DFT results

crystal	space group	case	functional	remark	result
lithium cyanamide (Li2CN2)	I4/mmm	+2% [001] uniaxial strain, lateral dimensions fixed	PET-OMAD-S (machine-learned potential)	-	ΔE vs. the undeformed cell 2.007 meV/atom; uniaxial normal stress (compression negative) 2.728 GPa
scandium aluminum nitride (ScAlN2)	P4/nmm	-	AM05	doubtful: it includes the strain energy of another functional's geometry	ΔEf -1.72 eV per atom
Co2TiSi	Fm-3m	transition: Curie	PBE linear response	-	paramagnetic Curie temperature θp from linear-response theory 696 K; linear-response magnon bandwidth W 914 meV
yttrium zirconium telluride (Y3ZrTe4)	Pm-3m	-	r2SCAN	-	theoretical density 6.28 g/cm³; crystal binding energy relative to isolated atoms 4.69 eV per atom; density of states at the Fermi level 0.39 per eV per atom
calcium beryllium nitride (Ca2BeN2)	I4/mmm	-	evGW0	-	computed bandgap energy 2.41 eV
sodium silver indium selenide (NaAgIn2Se4)	I-4	-	r2SCAN+rVV10	-	atomic volume 28.8 Å³/atom
lithium molybdenum fluoride (LiMoF6)	Fm-3m	-	r2SCAN	-	ΔEf -2.85 eV per atom
YWO4Br	C2/m	-	HSE06	-	computed bandgap energy 3.35 eV
dolomite (CaMgC2O6)	-	(0001) plane strained biaxially by -1%	PBEsol	doubtful	electron band mass 1.84 m₀
lithium tantalum nitride (Li4TaN3)	Ibca	-	r2SCAN	-	net magnetic moment μ 0.00 Bohr magnetons per atom
Ca2Y3Au4 intermetallic	I4/mmm	(001) slab	r2SCAN+rVV10	-	work function Φ 3.24 eV
BiSbTe3	Cm	two-dimensional crystal, thickness of 2 layers	LDA	doubtful	surface ionization potential (IP) 4.39 eV
Ca4MgO5	R-3m	-	HSE06	-	computed lowest direct bandgap 5.98 eV; theoretical density 3.41 g/cm³; signed distance to the hull of all other phases (positive above) 58 meV/atom
scandium indium nitride (ScInN2)	P-4m2	-	WC	-	directionally averaged hole effective mass (harmonic mean) 1.110 m₀
CeLaTe6	Amm2	sheet, 2 layers	PBE+D3(BJ)	doubtful	cleaving energy 0.56 J m-2
GeSiC2	P-6m2	-3% [1-100] uniaxial strain, lateral dimensions fixed	PBE+D3	-	computed bandgap energy 1.71 eV